Computed values

ordered NaBeAs$_{0.5}$P$_{0.5}$ (P$\bar{6}$m2), temperature: 300, mass of: As, mass: 31.0
functional: Boltzmann equation in PET-MAD, on a structure that the potential relaxed and DFT didn't, with As's mass set to 31
κ$_{C}$/(κ$_{P}$ + κ$_{C}$) at T = 300 K (MLIP-based phonon BTE, mass substitution on one element): 1 %
4ph share of the total scattering rate of heat-carrying phonons at 300 K (phonon BTE with an ML potential, mass substitution on one element): 19 %
κ-weighted median phonon MFP at 300 K with mass substitution on one element (Boltzmann transport, ML force field): 18.0 nm